monoclinic sodium aluminum iodide (P2_1/c, no. 14) / r²SCAN+rVV10 / mass per unit volume 3.91 g/cm^3 / ΔE vs. competing phases -34 meV/atom / crystal binding energy relative to isolated atoms 2.80 eV/atom